DFT results

| formula | symmetry | functional | lowest zone-centre optic mode frequency (negative when imaginary) [cm^-1] |
|---|---|---|---|
| SrCuBi | P4/nmm | GGA-PBEsol | 37.51 |